tetragonal Zr2Hf3Si4 [P4_12_12, #92] | DFT (r2SCAN) | total spin moment: 0.00 μB/formula unit